We ran HSE03 on Au$_{6}$NiBi in P4/mmm, tetragonal and found that its volume of the conventional unit cell is 145.7 Å³ and its number of atoms in the cell is 8.
We ran DFT-LDA on AuCdCuZn in F-43m, cubic and found that its unit cell volume is 235.5 Å³ and its number of formula units Z is 4.